Computed values

TaCr$_{3}$Pt$_{12}$ in P4/mmm, #123
functional: r2SCAN meta-GGA
bulk modulus: 246 GPa

K$_{2}$SnTaO$_{6}$ in Fm-3m, #225
functional: DFT (PBEsol)
bulk modulus: 161 GPa

CaMgGa$_{2}$Al in I-4m2, #119
functional: r2SCAN meta-GGA
bulk modulus: 58 GPa

CrTi$_{2}$O$_{5}$ in P-1, #2
functional: r2SCAN+U
bulk modulus: 204 GPa

Al$_{3}$In$_{2}$NAs$_{3}$Sb in Cm, #8
functional: PET-OMAD-S (machine-learned potential)
bulk modulus: 67 GPa

ZrPdCuSn in F-43m, #216
functional: HSE12s
bulk modulus: 141 GPa

ZnCr$_{2}$Te$_{4}$ in Fd-3m, #227
functional: r2SCAN meta-GGA
bulk modulus: 57 GPa

FePd8Au2 in C2/m
functional: r2SCAN meta-GGA
bulk modulus: 178 GPa

BaNiZnBr$_{6}$ in P312, #149
functional: HSE06 hybrid DFT
bulk modulus: 30 GPa

MgMn$_{2}$Si$_{4}$O$_{12}$ in C2, #5
functional: r2SCAN+U
bulk modulus: 138 GPa

Ti$_{2}$HfIr$_{2}$CoAl$_{2}$ in P-4m2, #115
functional: DFT (PBEsol)
bulk modulus: 189 GPa

Pd$_{5}$InSe$_{2}$ in I4/mmm, #139
functional: r2SCAN+rVV10
bulk modulus: 60 GPa

ZrBe in Cmcm, #63
functional: r2SCAN meta-GGA
bulk modulus: 108 GPa

C$_{6}$H$_{12}$MnO$_{14}$P$_{2}$ in P-1, #2
functional: r2SCAN+U+rVV10
bulk modulus: 24 GPa

Nb$_{2}$CuC MAX phase
functional: r2SCAN meta-GGA
bulk modulus: 190 GPa

Ca$_{3}$Ni$_{2}$ in Cmmm, #65
functional: r2SCAN meta-GGA
bulk modulus: 33 GPa